{"compound": "tetragonal FeSr2O3Cl", "space_group": "P4/nmm", "system": "at 600 kelvin", "method": "r2SCAN+U", "lattice thermal conductivity (a) [W/(m K)]": 2.6, "lattice thermal conductivity (b) [W/(m K)]": 2.6, "lattice thermal conductivity (c) [W/(m K)]": 0.88}
{"compound": "monoclinic K2B2S7", "space_group": "C2/c", "system": "at 300 kelvin", "method": "r²SCAN", "lattice thermal conductivity [W/(m K)]": 1.2, "isotopically pure lattice thermal conductivity [W/(m K)]": 1.2, "lattice thermal conductivity in 100 nm grains [W/(m K)]": 1.0, "lattice thermal diffusivity [mm²/s]": 0.84, "isochoric heat capacity [MJ/(m³ K)]": 1.46, "heat capacity weighted anharmonic linewidth percent of frequency": 3.0}
{"compound": "Si2Se", "space_group": "Cmcm", "system": "at 600 K", "method": "r2SCAN+rVV10", "lattice thermal conductivity (a) [W/(m K)]": 12, "lattice thermal conductivity (b) [W/(m K)]": 1.0, "lattice thermal conductivity (c) [W/(m K)]": 14}
{"compound": "orthorhombic AlBaF5", "space_group": "P212121", "system": "at 300 kelvin", "method": "r²SCAN", "lattice thermal conductivity [W/(m K)]": 1.6, "isotopically pure lattice thermal conductivity [W/(m K)]": 1.6, "lattice thermal conductivity in 100 nm grains [W/(m K)]": 1.4, "lattice thermal diffusivity [mm²/s]": 0.64, "isochoric heat capacity [MJ/(m³ K)]": 2.52, "heat capacity weighted anharmonic linewidth percent of frequency": 2.9}
{"compound": "alpha-Cr2CaO4", "system": "at 600 kelvin", "method": "r2SCAN+U", "lattice thermal conductivity (a) [W/(m K)]": 11, "lattice thermal conductivity (b) [W/(m K)]": 5.1, "lattice thermal conductivity (c) [W/(m K)]": 10}
{"compound": "wurtzite CoO", "system": "at 300 kelvin", "method": "r2SCAN+U", "lattice thermal conductivity [W/(m K)]": 55, "isotopically pure lattice thermal conductivity [W/(m K)]": 55, "lattice thermal conductivity in 100 nm grains [W/(m K)]": 26, "lattice thermal diffusivity [mm²/s]": 20, "isochoric heat capacity [MJ/(m³ K)]": 2.77, "heat capacity weighted anharmonic linewidth percent of frequency": 0.66}
{"compound": "rhombohedral Sr2TeSe", "space_group": "R-3m", "system": "at 300 kelvin", "method": "r2SCAN+rVV10", "lattice thermal conductivity (a) [W/(m K)]": 7.7, "lattice thermal conductivity (b) [W/(m K)]": 7.7, "lattice thermal conductivity (c) [W/(m K)]": 8.7}
{"compound": "monoclinic AsP3", "space_group": "Cm", "system": "at 300 kelvin", "method": "r2SCAN+rVV10", "lattice thermal conductivity (a) [W/(m K)]": 9.2, "lattice thermal conductivity (b) [W/(m K)]": 46, "lattice thermal conductivity (c) [W/(m K)]": 28}